Calculated properties

| Formula | Functional | Remark | Result |
|---|---|---|---|
| TiN(100) [Fm-3m]/RbLuS2(10-14) [R-3m] stack | r2SCAN+rVV10 | this method failed a lab check: work of separation | W_sep 0.720 J m-2 |
| Sn(100) on top of B-terminated aluminium diboride-structured ScB2(11−21) | r2SCAN+rVV10 | - | W_sep 1.91 J m-2; work of adhesion W_ad (at most 2γ_metal) 1.19 J m-2; wetting angle θ 0 deg; equilibrium interfacial distance d_0 2.10 Å |